First-principles data

* monoclinic Mn1 Na2 S4 Ti1 (P2/m): DFT (LDA) density of states within about 0.4 eV of the Fermi level 0.361 states/eV per atom, largest spin moment on one atom 4.361 μB
* orthorhombic La1 Mn2 P4 Ru2 Y1 (C222): HISS density of states within about 0.4 eV of the Fermi level 0.288 states/eV per atom, shear modulus (Hill average) 105.5 GPa, Young's modulus (Hill average) 252.1 GPa, highest zone-centre vibration of the computed cell 482.5 cm⁻¹, energy of mixing from LaMnRuP2 and YMnRuP2 in the I-4m2 structure 17.66 meV/atom, Poisson's ratio (Hill average) 0.195
* monoclinic S3 Se7 Sn3 Zr2 (Cm): rVV10 density of states within about 0.4 eV of the Fermi level 0.274 states/eV per atom
* tetragonal Dy1 Ge2 Ni2 (I4/mmm): DFT-PBEsol density of states within about 0.4 eV of the Fermi level 1.532 states/eV per atom, spin polarisation near the Fermi level -56.57 %, largest spin moment on one atom 4.739 μB